Q: What does PBEsol give for InP (indium phosphide) (pressurized to 3 GPa)?
A: The electron effective mass is 0.06 m_0.
In the lab, InP (F-43m) at ambient pressure shows an electron mass of 0.077 m_e (conductivity).

Task: estimate the MACE-MPA-0+D3(BJ) (machine-learned potential) result for a 2D slab of CuHf₂LiSe₅ in Cmcm, no. 63 (1 ML).
Answer: cleavage energy 0.6 J/m2

Task: estimate the r²SCAN result for Al₂B in P3̄m1, no. 164.
Answer: net spin moment 0.0 Bohr magnetons per atom

Task: estimate the r2SCAN, quasi-harmonic to first order result for BLaN₂ in R3̄m, no. 166.
Answer: direction-averaged linear expansion coefficient αL(300 K) computed with the r2SCAN functional 5.1 ppm/°C, mean linear CTE (300–1000 K, r2SCAN) 5.8 ppm/°C and average Grüneisen parameter at 300 K (r2SCAN) 0.91

Task: estimate the r²SCAN result for CMg₂Ti₂ in P3̄m1, no. 164.
Answer: formation enthalpy -0.5 eV per atom

Q: What does r2SCAN, against HSE06's band edges give for a Li-on-Mg antisite defect (LiMg) in Li₂MgO₂ in P3̄m1, no. 164?
A: The donor ionisation energy (EC − ED) is 6.82 eV, the defect acceptor level above the valence band edge is 1.39 eV and the depth of the defect's deepest level from the nearer band edge is 1.39 eV.

Q: What does PBE+D3(BJ) give for a sheet of BiSbTe3 in R3m (2 layers)?
A: The calculated energy gap is 0.5 eV.

Task: estimate the PET-MAD-S 1.6 (machine-learned potential) result for Si4GeSn3 in R3m (-0.8% biaxial strain in the (0001) plane).
Answer: elastic strain energy 1.236 meV atom⁻¹ and direction-averaged in-plane stress σip (positive for tension) -0.971 GPa

Q: What does PBEsol give for MgSe₃Zn₂ in I4̄m2, no. 119 (cell parameters taken from MgZn₂S₃)?
A: The frequency of the lowest Γ-point optical mode (negative values denote imaginary frequencies) is 24.66 cm⁻¹, the mean clamped-ion dielectric constant is 6.276, the mean long-wavelength refractive index is 2.505 and the birefringence Δn (ne − no) is -0.034.

Q: What does PBE+D3(BJ) give for a 2D slab of S₄Se₂Sn₃ in Cm, no. 8 (2 layers thick)?
A: The cleavage energy is 0.3 J/m2.

Task: estimate the r2SCAN+U result for Co₂O₅Rb₃ in Pm, no. 6 (remark: the magnetic order is undecided).
Answer: largest atomic magnetic moment 2.89 Bohr magnetons, μ0M 0.06 T and E(lowest non-FM order) − E(FM) -270 meV per magnetic atom

Task: estimate the LDA result for MoN₂Zr in P3̄m1, no. 164 ((112̄0)-plane biaxial strain: +3%).
Answer: D(E) averaged from about 0.2 eV below to about 0.2 eV above EF 0.294 states/eV per atom, elastic strain energy 38.16 meV atom⁻¹ and direction-averaged in-plane stress σip (positive for tension) 18.74 GPa

Q: What does WC give for ordered Sc₀.₅In₀.₅N in P4/mmm, no. 123 (remark: doubtful: it includes the strain energy of another functional's geometry)?
A: The mixing enthalpy with respect to Fm3̄m ScN and Fm3̄m InN is 81.70 meV atom⁻¹.

Task: estimate the RPBE result for the (112̄0) surface plane of ordered In₀.₈Al₀.₂As in R3m, no. 160 (thickness t = 4.3 Å).
Answer: calculated direct band gap 1.941 eV

Task: estimate the r²SCAN result for CrB₄ (chromium tetraboride) in Immm, no. 71.
Answer: D(E) averaged from about 0.2 eV below to about 0.2 eV above EF 0.089 states/eV per atom

Task: estimate the r²SCAN result for BiMgRb in P4/nmm, no. 129 (cell parameters taken from KMgBi).
Answer: electron effective mass 0.11 m_0